## AgMgF4 (P21/c)
r2SCAN results
energy above hull: 41 meV/atom
cohesive energy: 3.89 eV/atom
density: 4.61 g/cm³

## Si2Se3S (Cm)
r²SCAN+rVV10 results
energy above hull: 17 meV/atom
cohesive energy: 4.02 eV/atom
density: 3.31 g/cm³

## Rb2Li2TeSe (P4mm)
r²SCAN+rVV10 results
energy above hull: 15 meV/atom
cohesive energy: 2.99 eV/atom
density: 3.75 g/cm³
formation energy with spin-orbit coupling: -1.305 eV/atom

## MgTaVO6 (No. 102)
r2SCAN results
energy above hull: 96 meV/atom
cohesive energy: 6.31 eV/atom
density: 6.11 g/cm³
formation energy with spin-orbit coupling: -2.817 eV/atom

## FrGdTe2 (R-3m)
r²SCAN+rVV10 results
energy above hull: 0.0 meV/atom
density: 6.53 g/cm³
formation energy with spin-orbit coupling: -1.603 eV/atom

## K3BiS3 (No. 198)
r²SCAN+rVV10 results
energy above hull: 0.0 meV/atom
cohesive energy: 3.23 eV/atom
density: 3.42 g/cm³
formation energy with spin-orbit coupling: -1.117 eV/atom

## SrAmTiO4 (No. 107)
r²SCAN+U results
energy above hull: 9 meV/atom
density: 7.77 g/cm³
formation energy with spin-orbit coupling: -3.286 eV/atom

## Gd2P3N7 (No. 113)
r2SCAN results
energy above hull: 0.0 meV/atom
cohesive energy: 5.58 eV/atom
density: 6.04 g/cm³

## GdHBrCl (No. 164)
r²SCAN+rVV10 results
energy above hull: 0.0 meV/atom
cohesive energy: 4.27 eV/atom
density: 5.34 g/cm³

## K2PtI2Br4 (No. 139)
r²SCAN+rVV10 results
energy above hull: 21 meV/atom
cohesive energy: 2.91 eV/atom
density: 4.79 g/cm³
formation energy with spin-orbit coupling: -1.033 eV/atom

## C6H14N4O4S (No. 15)
r²SCAN+rVV10 results
energy above hull: 143 meV/atom
cohesive energy: 4.33 eV/atom
density: 1.65 g/cm³

## RbSmCdSe3 (No. 63)
r²SCAN+rVV10 results
remark: 4f levels left out
energy above hull: 18 meV/atom
density: 5.37 g/cm³

## Ba4CaCu2Fe4F28 (No. 5)
r²SCAN+U results
energy above hull: 48 meV/atom
density: 4.49 g/cm³

## Li4CaB10O16(OH)4 (Pnc2)
r2SCAN results
energy above hull: 2 meV/atom
cohesive energy: 5.92 eV/atom
density: 2.44 g/cm³

## InSiSe3 (P-31m)
r²SCAN+rVV10 results
energy above hull: 0.0 meV/atom
cohesive energy: 3.73 eV/atom
density: 5.05 g/cm³

## In2TiF6 (No. 164)
r²SCAN+U results
energy above hull: 41 meV/atom
density: 4.48 g/cm³

## CsInVCl6 (No. 149)
r²SCAN+U+rVV10 results
energy above hull: 30 meV/atom
density: 2.99 g/cm³

## MnAl2Sb2(PO4)6 (P21/c)
r²SCAN+U results
energy above hull: 5 meV/atom
density: 3.55 g/cm³
formation energy with spin-orbit coupling: -2.461 eV/atom

## TbFe3(BO3)4 (R32)
r²SCAN+U results
remark: 4f levels left out
energy above hull: 19 meV/atom
density: 4.66 g/cm³
net moment without 4f moments: 0.00 μB per formula unit

## Sr2CuPdO5 (No. 36)
r²SCAN+U results
energy above hull: 74 meV/atom
density: 6.00 g/cm³

## KAgPuBr6 (No. 163)
r²SCAN+rVV10 results
energy above hull: 32 meV/atom
cohesive energy: 3.27 eV/atom
density: 4.67 g/cm³
formation energy with spin-orbit coupling: -1.421 eV/atom

## MnAlW2O8 (No. 2)
r²SCAN+U results
energy above hull: 72 meV/atom
density: 7.45 g/cm³

## K3TbSi3O8(OH)2 (Pnma)
r2SCAN results
remark: 4f levels left out
energy above hull: 0.0 meV/atom
density: 3.30 g/cm³

## RbAs (No. 19)
r²SCAN+rVV10 results
energy above hull: 0.0 meV/atom
cohesive energy: 2.52 eV/atom
density: 3.94 g/cm³

## RbCe2AgSe4 (No. 63)
r²SCAN+rVV10 results
energy above hull: 0.0 meV/atom
cohesive energy: 4.68 eV/atom
density: 5.56 g/cm³

## KFe(HPO3)2 (No. 186)
r²SCAN+U results
energy above hull: 34 meV/atom
density: 2.81 g/cm³

## Cs6VCl8 (Fm-3m)
r²SCAN+U+rVV10 results
energy above hull: 86 meV/atom
density: 3.07 g/cm³

## Tl2MnGeBr6 (No. 148)
r²SCAN+U+rVV10 results
energy above hull: 48 meV/atom
density: 5.59 g/cm³
formation energy with spin-orbit coupling: -0.867 eV/atom

## C4H8N10O4 (No. 14)
r²SCAN+rVV10 results
energy above hull: 210 meV/atom
cohesive energy: 4.52 eV/atom
density: 1.79 g/cm³

## Ag2PbSeS (No. 108)
r²SCAN+rVV10 results
energy above hull: 54 meV/atom
cohesive energy: 3.33 eV/atom
density: 7.40 g/cm³
formation energy with spin-orbit coupling: -0.248 eV/atom

## TlCaSbI6 (No. 149)
r²SCAN+rVV10 results
energy above hull: 38 meV/atom
cohesive energy: 2.70 eV/atom
density: 4.78 g/cm³
formation energy with spin-orbit coupling: -0.876 eV/atom

## YGaO3 (No. 15)
r2SCAN results
energy above hull: 55 meV/atom
cohesive energy: 6.07 eV/atom
density: 5.15 g/cm³